## TeSe2 (space group C2), T = 600 K
r²SCAN+rVV10 results
cutoff frequency for 50% of the phonon heat transport in 100 nm grains: 37 cm^-1
cutoff frequency for 90% of the phonon heat transport in 100 nm grains: 87 cm^-1

## KDySe4 (space group P4/nbm)
r²SCAN+rVV10 results
shear modulus: 26 GPa
Young's modulus E: 64 GPa